{"formula": "amorphous Hf17.7Si8.3Y6.6La2.1O65.2", "xc": "r²SCAN+rVV10", "remark": "a learned potential made the glass", "harmonic specific heat at 500 K [J g⁻¹ K⁻¹]": 0.408, "harmonic specific heat at 600 K [J g⁻¹ K⁻¹]": 0.424}
{"formula": "amorphous iron-niobium-tantalum (73 at.% Fe, 14 at.% Nb and 13 at.% Ta)", "xc": "r2SCAN", "remark": "a learned potential made the glass; some cells are partly ordered", "harmonic specific heat at 100 K [J g⁻¹ K⁻¹]": 0.189, "harmonic specific heat at 150 K [J g⁻¹ K⁻¹]": 0.247, "harmonic specific heat at 200 K [J g⁻¹ K⁻¹]": 0.275, "harmonic specific heat at 250 K [J g⁻¹ K⁻¹]": 0.291, "harmonic specific heat at 300 K [J g⁻¹ K⁻¹]": 0.299, "harmonic specific heat at 400 K [J g⁻¹ K⁻¹]": 0.309}